{"formula": "Ra₂OsO₆H", "sg": "Cm, #8", "case": "189Os Mössbauer effect", "xc": "r²SCAN", "isomer shift against a source of ¹⁸⁹Ir (Os) [mm/s]": -2.02}
{"formula": "OsWV₂", "sg": "Fm3̄m, #225", "case": "189Os Mössbauer effect", "xc": "r²SCAN", "isomer shift against a source of ¹⁸⁹Ir (Os) [mm/s]": -1.38, "quadrupole coupling (Os) [mm/s]": 0.00}